Simulation summary

| formula | space group | lab value | method | strongest Raman line [cm-1] | strongest Raman line percent of area | strongest Raman line efficiency [×10⁻⁹ per cm per sr] | total Raman efficiency [×10⁻⁹ per cm per sr] | mean electronic permittivity |
|---|---|---|---|---|---|---|---|---|
| ferroelectric LiNbO3 | - | electronic permittivity = 4.5 (single crystal, at 1060 nm, square of refractive index at 1.06 um) | r²SCAN | 629 | 21 | 1100 | 5400 | 4.90 |
| Ba3 O6 Sc2 | I4/mmm | - | r²SCAN | 636 | 24 | 95 | 390 | 3.99 |
| ZnGaON | Pmc21 | - | r²SCAN | 272 | 61 | 470 | 780 | 5.06 |
| CaMgSi2P4 | I-4 | - | r²SCAN | 316 | 22 | 340 | 1600 | 8.50 |
| orthorhombic perovskite LaGaO3 | - | - | r²SCAN | 105 | 28 | 110 | 380 | 4.63 |
| In2 Mg1 Se4 | R-3m | - | r2SCAN+rVV10 and r2SCAN | 76 | 42 | 4300 | 10000 | 6.34 |
| O12 W1 Y6 | R-3 | - | r²SCAN | 797 | 32 | 210 | 650 | 4.21 |
| As1 O6 Sb1 Sr1 | P312 | - | r²SCAN | 702 | 79 | 220 | 280 | 3.26 |